Simulation summary

When orthorhombic Ca-Y-Mg compound Ca2YMg2 in Cmmm is calculated with DFT (r2SCAN), the interband part of Im ε(ω) at a photon energy of 0.5 eV is 74, the interband part of Im ε(ω) at a photon energy of 0.75 eV is 33, the interband part of Im ε(ω) at a photon energy of 1 eV is 23, the interband part of Im ε(ω) at a photon energy of 1.25 eV is 21, the interband part of Im ε(ω) at a photon energy of 1.5 eV is 16 and the interband part of Im ε(ω) at a photon energy of 2 eV is 8.7.
When tetragonal Ni2BaSbAs in P4/nmm is calculated with DFT (r2SCAN), the interband part of Im ε(ω) at a photon energy of 3 eV is 7.9 and the interband part of Im ε(ω) at a photon energy of 5 eV is 6.6.
When monoclinic La6RuIr2Br3 (lanthanum ruthenium iridium bromide) in C2/m is calculated with r2SCAN+rVV10, the interband part of Im ε(ω) at a photon energy of 3 eV is 11 and the interband part of Im ε(ω) at a photon energy of 5 eV is 7.6.
When monoclinic La-Pd-Au compound La4Pd5Au2 in P2/m is calculated with DFT (r2SCAN), the interband part of Im ε(ω) at a photon energy of 0.5 eV is 62, the interband part of Im ε(ω) at a photon energy of 0.75 eV is 40, the interband part of Im ε(ω) at a photon energy of 1 eV is 28, the interband part of Im ε(ω) at a photon energy of 1.25 eV is 22, the interband part of Im ε(ω) at a photon energy of 1.5 eV is 15 and the interband part of Im ε(ω) at a photon energy of 2 eV is 12.
We ran DFT (r2SCAN) on hexagonal Sc4AuC3 (scandium gold carbide) in P63/mmc and found that its interband part of Im ε(ω) at a photon energy of 3 eV is 6.4 and its interband part of Im ε(ω) at a photon energy of 5 eV is 5.2.
When hexagonal Eu-Bi compound Eu5Bi3 in P63/mcm is calculated with r2SCAN+rVV10, the interband part of Im ε(ω) at a photon energy of 0.5 eV is 16, the interband part of Im ε(ω) at a photon energy of 0.75 eV is 13, the interband part of Im ε(ω) at a photon energy of 1 eV is 9.4, the interband part of Im ε(ω) at a photon energy of 1.25 eV is 7.5, the interband part of Im ε(ω) at a photon energy of 1.5 eV is 8.3 and the interband part of Im ε(ω) at a photon energy of 2 eV is 8.9.
When orthorhombic Y-Rh-Pd-Au compound YRhPdAu in Pmmm is calculated with DFT (r2SCAN), the interband part of Im ε(ω) at a photon energy of 0.5 eV is 24, the interband part of Im ε(ω) at a photon energy of 0.75 eV is 14, the interband part of Im ε(ω) at a photon energy of 1 eV is 10, the interband part of Im ε(ω) at a photon energy of 1.25 eV is 17, the interband part of Im ε(ω) at a photon energy of 1.5 eV is 16 and the interband part of Im ε(ω) at a photon energy of 2 eV is 22.
When trigonal Nb10Ge6C in P-31m is calculated with DFT (r2SCAN), the interband part of Im ε(ω) at a photon energy of 0.5 eV is 76, the interband part of Im ε(ω) at a photon energy of 0.75 eV is 53, the interband part of Im ε(ω) at a photon energy of 1 eV is 41, the interband part of Im ε(ω) at a photon energy of 1.25 eV is 31, the interband part of Im ε(ω) at a photon energy of 1.5 eV is 27 and the interband part of Im ε(ω) at a photon energy of 2 eV is 23.